First-principles data

| Formula | Space group | Theory | Result |
|---|---|---|---|
| Cs2AgGaF6 | Fm-3m | PBE | unit cell volume 726.1 Å³; number of formula units Z 4; volume per atom 18.15 Å³ |
| PdNi3 | P-3m1 | PBEsol | unit cell volume (16 atoms) 186.4 Å³ |
| PtNi2IrSc2 | C2/c | PBEsol | unit cell volume (Z = 4) 357.5 Å³; volume per atom 14.90 Å³ |
| BPTeSe3 | P1 | r2SCAN+rVV10 | unit cell volume 864.4 Å³; number of formula units Z 6; volume per atom 24.01 Å³ |
| Sn4Ni3 | C2/m | PBEsol | unit cell volume (14 atoms) 244.6 Å³; volume per atom 17.47 Å³ |
| PdBaP | P213 | r2SCAN | unit cell volume 287.6 Å³; number of formula units Z 4; volume per atom 23.97 Å³ |
| SnCu2Ag2Ni8Sb3 | I4/mmm | LDA | unit cell volume (32 atoms) 426.2 Å³ |
| SnGe | Pmna | GFN1-xTB (tight binding) | unit cell volume 226.1 Å³; number of atoms in the cell 8 |
| tetragonal perovskite SnSrO3 | - | rigid-ion Morse (force field) | unit cell volume (20 atoms) 267.6 Å³ |
| NiSr2BaO4 | C2/c | PBEsol | unit cell volume (Z = 4) 512.5 Å³; volume per atom 16.02 Å³ |
| SnAgSb2 | Cmmm | PBEsol | unit cell volume 203.4 Å³; number of atoms in the cell 8; volume per atom 25.42 Å³ |
| CdAl2Se4 | P-42m | PBEsol | unit cell volume 176.5 Å³; number of formula units Z 1 |